La2N in R-3m
functional: r2SCAN+rVV10
plasma frequency: 1.95 eV
rms Fermi velocity: 3.64 ×10⁵ m/s
resistivity times mean free path: 49.1 ×10⁻¹⁶ Ω m²
lowest plasma frequency: 1.64 eV
highest plasma frequency: 2.08 eV
resistivity times mean free path along best axis: 43.3 ×10⁻¹⁶ Ω m²

CsK3In6 in I4mm
functional: LDA+SOC
remark: doubtful: the cell and its end members may not have kept one structure
energy of mixing from Cs2In3 and K2In3 in the I4/mmm structure: 8.122 meV/atom